DFT results

Mn3C2 in R-3c, no. 167, interstitial N by r2SCAN (remark: with one C atom pushed out of its site) -> V(host + one N atom) − V(host) 0.6 Å3